First-principles data

According to PBEsol, tetragonal Br2Cs2ORb2 [#139] has a cell volume of 556.8 Å³ and a number of atoms in the cell of 14. At the MACE-MPA-0 (machine-learned potential) level, monoclinic CuInSn [#11] shows a cell volume of 135.1 Å³ and a number of atoms in the cell of 6.